[r²SCAN] tetragonal Co4Rh [No. 87]: magnetic moment = 8.92 μB per formula unit
[r²SCAN] monoclinic ZnVF5 [No. 15] (remark: other calculations of this phase find no net moment): net magnetic moment = 2.00 μB/formula unit
[r2SCAN+rVV10] SrRhSn4 [Cmcm]: net magnetic moment = 0.00 μB per formula unit
[PBE+U] trigonal Gd4Mn2P5 [No. 164] (remark: another spin order may be lower): magnetic moment = 33.24 μB per formula unit
[r²SCAN] monoclinic Nb2S3 [No. 11]: net moment per formula unit = 0.1 μB
[r²SCAN] cubic Pt2Tl3Sn [No. 224]: net magnetic moment = 0.00 μB/formula unit
[r²SCAN] LuOF [Fddd]: net moment = 0.00 μB/formula unit
[PBE+U] Cs2LiCrF6 [P-3m1]: net moment per formula unit = 3.0 μB
[PBEsol] monoclinic Sc2Zr3S7 [No. 12]: magnetic moment = 0.00 μB/formula unit
[r2SCAN+U] NiCrO4 [Cmcm]: net moment = 0.00 μB per formula unit
[r²SCAN] orthorhombic Sc11Ir4In9 [No. 65]: net magnetic moment per formula unit = 0.7 μB
[r²SCAN] monoclinic Y2MnSn2 [No. 12]: net moment per formula unit = 0.00 μB
[r²SCAN] HfZr3O8 [I-42m]: magnetic moment per formula unit = 0.00 μB
[r2SCAN+rVV10] monoclinic Cs5Bi2Sb2 [No. 12]: net magnetic moment = 0.00 μB per formula unit
[WC] tetragonal EuSe2 [No. 129]: net magnetic moment = 6.3 μB per formula unit
[r²SCAN] orthorhombic GaSi2P [No. 31]: total magnetic moment = 0.00 μB per formula unit
[r²SCAN] orthorhombic Sc4VCr7B8C4 [No. 38] (remark: the magnetic order is undecided): net magnetic moment = 0.38 μB/formula unit
[r²SCAN] cubic NaRa2OsO6 [No. 225]: magnetic moment per formula unit = 1.0 μB
[HSE06] monoclinic AlRuO4 [No. 14]: net magnetic moment = 0.00 μB/formula unit
[r2SCAN+rVV10] tetragonal KCeCuTe4 [No. 129]: net moment = 0.92 μB/formula unit
[WC] B2 PdMn (remark: not the ground state): magnetic moment = 4.45 μB per formula unit
[r²SCAN] rhombohedral V9W4 [No. 166] (remark: other calculations of this phase find no net moment): net magnetic moment = 1.25 μB/formula unit
[r2SCANh] Nb2MoO8 [P1]: net magnetic moment = 0.00 μB per formula unit
[PBEsol] trigonal Ca2VO3 [No. 164] (remark: not the ground state): net magnetic moment per formula unit = 2.85 μB